GGA-PBEsol run on Pb6Zn4Se4TeS5 [Pm] finished: unit cell volume (20 atoms) = 509.5 Å³
PET-OMat-S (machine-learned potential) run on rhombohedral Mo3Mn [R-3m] finished: unit cell volume (hexagonal axes) = 174.4 Å³, number of atoms in the cell = 12, volume per atom = 14.53 Å³
r²SCAN run on cubic V2CuO4 [Fd-3m] finished: unit cell volume = 576.2 Å³, number of formula units Z = 8
WC run on monoclinic Zn3AsBr3 [Pm] finished: unit cell volume = 189.7 Å³, number of atoms in the cell = 7, volume per atom = 27.09 Å³
r²SCAN run on Ga6InP6Sb [R3m] finished: unit cell volume (hexagonal axes, Z = 3) = 930.9 Å³
GGA-PBEsol run on rhombohedral ZrSi5N8 [R-3m] finished: unit cell volume (hexagonal axes) = 387.3 Å³, number of formula units Z = 3, volume per atom = 9.223 Å³
PET-MAD-S 1.6 (machine-learned potential) run on monoclinic Sn3Mg3Se2Te4 [C2/m] finished: unit cell volume = 669.5 Å³, number of atoms in the cell = 24
r²SCAN+rVV10 run on Ga4HCl6 [Pmn21] finished: unit cell volume = 1040 Å³, number of atoms in the cell = 44
r²SCAN run on monoclinic SnPb4BaS6 [C2/m] finished: unit cell volume (Z = 2) = 658.9 Å³
PET-OMat-S (machine-learned potential) run on tetragonal Zn2SSe [P-4m2] finished: unit cell volume (4 atoms) = 87.48 Å³
PET-OMAD-S (machine-learned potential) run on zinc-blende cadmium selenide [F-43m] finished: unit cell volume (8 atoms) = 225.2 Å³, volume per atom = 28.15 Å³
r²SCAN run on SrCaH4 [P21/m] finished: unit cell volume = 159.8 Å³, number of formula units Z = 2, volume per atom = 13.32 Å³
rev-vdW-DF2 run on trigonal Ge2SbGaTe5 [P3m1] finished: unit cell volume = 255.5 Å³, number of formula units Z = 1
PET-OMat-S (machine-learned potential) run on KLiSe [P4/nmm] finished: unit cell volume = 149.6 Å³, number of atoms in the cell = 6
r²SCAN run on CaSc2GaC [P4/mmm] finished: unit cell volume = 99.75 Å³, number of formula units Z = 1, volume per atom = 19.95 Å³
GFN1-xTB (tight binding) run on monoclinic V3HfC4 [C2/m] finished: unit cell volume (16 atoms) = 149.3 Å³